First-principles data

* Ni–Hf–Zr metallic glass (55 at.% Ni, 25 at.% Hf and 20 at.% Zr): r2SCAN (remark: a learned potential made the glass) Kubo-Greenwood resistivity at 300 K 179 μΩ-cm